Calculated properties

1. LiBC (P63/mmc, #194): evGW0 calculated E_g 1.8 eV
2. CdSe (cadmium selenide) (Fm-3m, #225): r²SCAN average v_F 3.139 10⁵ m/s
3. La4Pt3Ag (Pmm2): r²SCAN ρλ product along the least favorable axis 20.3 ×10⁻¹⁶ Ω m²
4. YInSe2 (yttrium indium selenide) (R3m, #160): r²SCAN powder d_eff 20.0 pm/V, max. d_SHG (all polarizations parallel) 29.0 pm/V, Miller's delta 0.042 pm/V